DFT results

Cu2Cr3HfSe8 [R-3m] was studied in r2SCAN meta-GGA, where its √⟨u²⟩ per Cartesian component for Cu at 0 K equals 0.048 Å, its √⟨u²⟩ per Cartesian component for Cr at 0 K equals 0.044 Å, its √⟨u²⟩ per Cartesian component for Hf at 0 K equals 0.037 Å and its √⟨u²⟩ per Cartesian component for Se at 0 K equals 0.041 Å.
Within r2SCAN meta-GGA, ordered Mg0.5Cd0.5S [R3m] is found to have a formation energy from the elements of -1.22 eV atom⁻¹.
Within r2SCAN meta-GGA, MgHgZn2Se4 [I-42m] is found to have a calculated electronic band gap of 1.44 eV.
Fr2NaTlF6 [Fm-3m] was studied in HSE06 hybrid DFT, where its calculated electronic band gap equals 5.56 eV.
Within PBE0, the Zr-P pair (ZrSi–PSi) in alpha-quartz silicon(IV) oxide is found to have a complex binding energy for (P_Si-Zr_Si) (q = +1) from P_Si (q = +1) + Zr_Si (q = 0) (> 0 is attractive) of 0.41 eV.
Within r²SCAN+rVV10, EuPSe3 [P21/c] (absolute temperature 600 K) is found to have a cubic anharmonicity of the forces at classical thermal amplitudes as a percentage of the harmonic term of 27, a 4ph percentage of the scattering rate of heat-carrying modes of 12 and a Wigner coherence term as a percentage of total κL of 24.
Ti2TaGe6 (0 0 1) [C222] (13.5 Å thick film) was studied in r2SCAN meta-GGA, where its average nearest-neighbor distance equals 2.625 Å, its film thickness measured between the outermost atomic centers equals 11.51 Å and its shortest interatomic distance d_min equals 2.583 Å.
Within HSE06 + SOC, free holes in SrZn2As2 [P-3m1] is found to have a largest ratio of power factor to scattering time at 300 K with a thermopower of at least 100 μV/K in magnitude of 4.1 ×10¹⁰ W/(m K² s), a largest ratio of power factor to scattering time at 600 K with a thermopower of at least 100 μV/K in magnitude of 13 ×10¹⁰ W/(m K² s) and a largest ratio of power factor to scattering time at 900 K with a thermopower of at least 100 μV/K in magnitude of 29 ×10¹⁰ W/(m K² s).
TiWS4 [P1] was studied in r²SCAN+rVV10, where its calculated electronic band gap equals 0.37 eV.
BaCuS2 [P4/nmm] was studied in r2SCAN meta-GGA, where its formation energy from the elements equals -1.36 eV atom⁻¹.
Within r2SCAN meta-GGA, ordered K0.25Na0.75H [I4/mmm] is found to have a calculated electronic band gap of 3.53 eV.
Within r2SCAN meta-GGA, Mn5Ge3 (0001) [P63/mcm] is found to have a workfunction of 3.99 eV.